First-principles data

DD-r2SCANH with spin-orbit coupling run on HfNF (P21/c) finished: theoretical Eg = 4.29 eV